First-principles data

Task: estimate the DFT-r2SCAN result for an isolated Cu impurity in WCo7 (P-6m2) (remark: it replaces W; with a chemical potential of 0.0 eV for the replaced atom).
Answer: enthalpy of solution from the pure element -0.63 eV

Q: What does DFT-r2SCAN give for an isolated Co impurity in Hf3Al3C5 (P63/mmc) (remark: it replaces Al; with a chemical potential of -0.42 eV for the replaced atom)?
A: The enthalpy of solution from the pure element is 1.23 eV.

Q: What does DFT-r2SCAN give for an isolated Sb impurity in Ti3Ge (I-4) (remark: it replaces Ge; with a chemical potential of -2.01 eV for the replaced atom)?
A: The enthalpy of solution from the pure element is -1.60 eV.

Task: estimate the DFT-r2SCAN result for a dilute P solute in NiPd3Si4 (P21/m) (remark: it replaces Si; with a chemical potential of 0.0 eV for the replaced atom).
Answer: enthalpy of solution from the pure element 0.31 eV

Q: What does DFT-r2SCAN give for an isolated Si impurity in antiperovskite Ti3InN (remark: it replaces In; with a chemical potential of -0.47 eV for the replaced atom)?
A: The enthalpy of solution from the pure element is -0.78 eV.

Task: estimate the DFT-r2SCAN result for an isolated Si impurity in ordered Zr0.25Ti0.75N (Pm-3m) (remark: it replaces Zr; with a chemical potential of -2.88 eV for the replaced atom).
Answer: enthalpy of solution from the pure element 0.21 eV

Q: What does DFT-r2SCAN give for a dilute P solute in ZrPdCuSi2 (I-4m2) (remark: it replaces Si; with a chemical potential of -0.35 eV for the replaced atom)?
A: The enthalpy of solution from the pure element is -0.34 eV.

Q: What does DFT-r2SCAN give for a dilute P solute in Hf2Si (I4/mcm) (remark: it replaces Si; with a chemical potential of -2.37 eV for the replaced atom)?
A: The enthalpy of solution from the pure element is -3.34 eV.